DFT results

compound	space group	system	theory	acceptor level above the VBM [eV]	ionization energy of the deepest defect level, measured from the nearer band edge [eV]
ZnIn4P4S	R3m	Fe on In's site	r2SCAN+rVV10, against HSE06's band edges	0.59	0.59